First-principles data

Q: What does GGA-PBE give for Mg2Zn2S2SeTe in Pm (1 + 1 superlattice)?
A: The mean separation ⟨d⟩ between zinc and its 4 closest neighbors is 2.497 Å and the mean separation ⟨d⟩ between magnesium and its 4 closest neighbors is 2.568 Å.